DFT results

[hybrid DFT (HSE06)] monoclinic HfO2 [P21/c], Lu on Hf's site next to Zr on Hf's site: binding energy of the complex (energy cost of separating the pair) for Fermi level at the host's own trapped hole's level = 0.02 eV, binding energy of the complex (energy cost of separating the pair) for EF = Ev + Eg/2 = 0.02 eV, binding energy of the complex (energy cost of separating the pair) for n-type limit, EF = Ec = -0.09 eV, binding energy of the complex (energy cost of separating the pair) for neutral defects = 0.00 eV